Q: What does r2SCAN give for the Rh-In-Ga compound Rh6InGa5 (Cmmm, no. 65)?
A: The energy above hull (E_hull) is 34 meV/atom, the cohesive energy of the solid is 4.77 eV atom⁻¹, the electronic density of states at the Fermi level N(EF) is 0.37 per eV per atom, the Sommerfeld parameter γ from the bare DOS at EF is 10.4 mJ/(mol K²) and the crystal density is 10.65 g/cm³.

Task: estimate the r2SCAN result for the La-Cu-Zn compound LaCu2Zn (R3m, no. 160).
Answer: energy above hull (E_hull) 61 meV/atom, cohesive energy of the solid 3.49 eV atom⁻¹, electronic density of states at the Fermi level N(EF) 0.82 per eV per atom, Sommerfeld parameter γ from the bare DOS at EF 7.68 mJ/(mol K²) and crystal density 7.07 g/cm³

Q: What does r2SCAN give for scandium ruthenium germanide (ScRu2Ge2) (I4/mmm, no. 139)?
A: The energy above hull (E_hull) is 75 meV/atom, the cohesive energy of the solid is 5.42 eV atom⁻¹, the electronic density of states at the Fermi level N(EF) is 0.51 per eV per atom, the Sommerfeld parameter γ from the bare DOS at EF is 6.05 mJ/(mol K²) and the crystal density is 7.74 g/cm³.

Task: estimate the PBEsol+DMFT result for Ta2V2AlSn (C2/m).
Answer: γel 12.288 mJ/(mol K²)